{"formula": "HfZn", "sg": "Pm-3m, #221", "xc": "r²SCAN", "average Bader volume of Hf [Å3]": 16.7, "average Bader volume of Zn [Å3]": 18.6}
{"formula": "Fr2KInBr6", "sg": "Fm-3m", "xc": "r2SCAN+rVV10", "average Bader volume of Fr [Å3]": 46.9, "average Bader volume of K [Å3]": 19.4, "average Bader volume of In [Å3]": 14.7, "average Bader volume of Br [Å3]": 41.3}
{"formula": "BaNiHfS3", "sg": "P21/m", "xc": "r²SCAN", "average Bader volume of Ba [Å3]": 25.9, "average Bader volume of Ni [Å3]": 12.3, "average Bader volume of Hf [Å3]": 12.7, "average Bader volume of S [Å3]": 25.8}
{"formula": "CuTa2O6", "sg": "P-1", "xc": "r2SCAN+U", "average Bader volume of Cu [Å3]": 10.6, "average Bader volume of Ta [Å3]": 9.6, "average Bader volume of O [Å3]": 13.7}
{"formula": "Al2SnOBr6", "sg": "P2_1/c, #14", "xc": "r2SCAN+rVV10", "average Bader volume of Al [Å3]": 4.6, "average Bader volume of Sn [Å3]": 26.1, "average Bader volume of O [Å3]": 17.7, "average Bader volume of Br [Å3]": 40.7}
{"formula": "TiCr3Ge2C2", "sg": "P3m1, #156", "xc": "r²SCAN", "average Bader volume of Ti [Å3]": 9.2, "average Bader volume of Cr [Å3]": 9.4, "average Bader volume of Ge [Å3]": 19.5, "average Bader volume of C [Å3]": 11.0}
{"formula": "Y2PtAgAl4", "sg": "Amm2, #38", "xc": "r²SCAN", "average Bader volume of Y [Å3]": 15.9, "average Bader volume of Pt [Å3]": 35.6, "average Bader volume of Ag [Å3]": 29.1, "average Bader volume of Al [Å3]": 14.2}
{"formula": "V12PdGe3", "sg": "Pmmm, #47", "xc": "r²SCAN", "average Bader volume of V [Å3]": 11.6, "average Bader volume of Pd [Å3]": 19.7, "average Bader volume of Ge [Å3]": 18.3}
{"formula": "Ba2Cu5Si4", "sg": "C2/m", "xc": "r²SCAN", "average Bader volume of Ba [Å3]": 27.3, "average Bader volume of Cu [Å3]": 16.7, "average Bader volume of Si [Å3]": 19.5}
{"formula": "In3AlTe4", "sg": "Pmn2_1, #31", "xc": "r2SCAN+rVV10", "average Bader volume of In [Å3]": 27.1, "average Bader volume of Al [Å3]": 9.3, "average Bader volume of Te [Å3]": 42.8}
{"formula": "Ca2IrB10", "sg": "Pbam, #55", "xc": "r²SCAN", "average Bader volume of Ca [Å3]": 12.4, "average Bader volume of Ir [Å3]": 19.1, "average Bader volume of B [Å3]": 9.3}
{"formula": "Ta2Rh9Cu", "sg": "P4/mmm, #123", "xc": "r²SCAN", "average Bader volume of Ta [Å3]": 11.9, "average Bader volume of Rh [Å3]": 14.9, "average Bader volume of Cu [Å3]": 10.8}
{"formula": "BaAuSb3", "sg": "P2_1/m, #11", "xc": "r2SCAN+rVV10", "average Bader volume of Ba [Å3]": 27.6, "average Bader volume of Au [Å3]": 26.6, "average Bader volume of Sb [Å3]": 30.7}
{"formula": "Mg6PtAu12", "sg": "R-3, #148", "xc": "r²SCAN", "average Bader volume of Mg [Å3]": 5.6, "average Bader volume of Pt [Å3]": 23.4, "average Bader volume of Au [Å3]": 23.4}
{"formula": "NaTlZn2Br6", "sg": "C2/c, #15", "xc": "r2SCAN+rVV10", "average Bader volume of Na [Å3]": 10.2, "average Bader volume of Tl [Å3]": 32.0, "average Bader volume of Zn [Å3]": 13.9, "average Bader volume of Br [Å3]": 40.5}
{"formula": "Ti3MoAl", "sg": "Cmcm, #63", "xc": "r²SCAN", "average Bader volume of Ti [Å3]": 12.9, "average Bader volume of Mo [Å3]": 23.9, "average Bader volume of Al [Å3]": 18.1}
{"formula": "Rb2Hg2PdCl8", "sg": "C2/m, #12", "xc": "r2SCAN+rVV10", "average Bader volume of Rb [Å3]": 26.4, "average Bader volume of Hg [Å3]": 22.3, "average Bader volume of Pd [Å3]": 18.6, "average Bader volume of Cl [Å3]": 29.1}
{"formula": "TlNiUS3", "sg": "Cmcm, #63", "xc": "r²SCAN", "average Bader volume of Tl [Å3]": 29.8, "average Bader volume of Ni [Å3]": 12.6, "average Bader volume of U [Å3]": 18.8, "average Bader volume of S [Å3]": 26.2}
{"formula": "BaAg2Sn2", "sg": "I4/mmm", "xc": "r²SCAN", "average Bader volume of Ba [Å3]": 28.4, "average Bader volume of Ag [Å3]": 25.5, "average Bader volume of Sn [Å3]": 28.3}
{"formula": "Y2CuGe2", "sg": "C2/m, #12", "xc": "r²SCAN", "average Bader volume of Y [Å3]": 16.6, "average Bader volume of Cu [Å3]": 16.6, "average Bader volume of Ge [Å3]": 25.5}
{"formula": "CuNiPdSe4", "sg": "Imma, #74", "xc": "r²SCAN", "average Bader volume of Cu [Å3]": 15.3, "average Bader volume of Ni [Å3]": 10.7, "average Bader volume of Pd [Å3]": 15.5, "average Bader volume of Se [Å3]": 23.6}
{"formula": "ScCo2CP", "sg": "Cmcm, #63", "xc": "r²SCAN", "average Bader volume of Sc [Å3]": 9.7, "average Bader volume of Co [Å3]": 10.5, "average Bader volume of C [Å3]": 11.9, "average Bader volume of P [Å3]": 15.1}
{"formula": "V4AuSiC2", "sg": "P-6m2, #187", "xc": "r²SCAN", "average Bader volume of V [Å3]": 8.9, "average Bader volume of Au [Å3]": 20.8, "average Bader volume of Si [Å3]": 17.1, "average Bader volume of C [Å3]": 10.5}
{"formula": "Rh2SnP", "sg": "Pmmn, #59", "xc": "r²SCAN", "average Bader volume of Rh [Å3]": 16.4, "average Bader volume of Sn [Å3]": 19.4, "average Bader volume of P [Å3]": 13.4}
{"formula": "Fe4Pd5Au", "sg": "P4/mmm, #123", "xc": "r²SCAN", "average Bader volume of Fe [Å3]": 11.1, "average Bader volume of Pd [Å3]": 16.2, "average Bader volume of Au [Å3]": 17.3}
{"formula": "NbPd12Al3", "sg": "P4/mmm, #123", "xc": "r²SCAN", "average Bader volume of Nb [Å3]": 12.4, "average Bader volume of Pd [Å3]": 16.7, "average Bader volume of Al [Å3]": 7.6}
{"formula": "TiPt14Cu", "sg": "P4/mmm, #123", "xc": "r²SCAN", "average Bader volume of Ti [Å3]": 8.5, "average Bader volume of Pt [Å3]": 15.9, "average Bader volume of Cu [Å3]": 9.9}
{"formula": "HfZr2Fe2Pd2As4", "sg": "Pm", "xc": "r²SCAN", "average Bader volume of Hf [Å3]": 13.9, "average Bader volume of Zr [Å3]": 14.0, "average Bader volume of Fe [Å3]": 12.8, "average Bader volume of Pd [Å3]": 18.7, "average Bader volume of As [Å3]": 21.9}
{"formula": "La2MoN3", "sg": "Immm, #71", "xc": "r²SCAN", "average Bader volume of La [Å3]": 19.2, "average Bader volume of Mo [Å3]": 15.3, "average Bader volume of N [Å3]": 13.8}
{"formula": "Na2B12H12", "sg": "P2_1/c, #14", "xc": "r²SCAN", "average Bader volume of Na [Å3]": 9.8, "average Bader volume of B [Å3]": 6.7, "average Bader volume of H [Å3]": 11.5}
{"formula": "Ca2IrAl3", "sg": "R-3m, #166", "xc": "r²SCAN", "average Bader volume of Ca [Å3]": 13.4, "average Bader volume of Ir [Å3]": 35.3, "average Bader volume of Al [Å3]": 18.0}
{"formula": "La12Mn5C15", "sg": "P-62m, #189", "xc": "r²SCAN", "average Bader volume of La [Å3]": 21.9, "average Bader volume of Mn [Å3]": 14.9, "average Bader volume of C [Å3]": 15.4}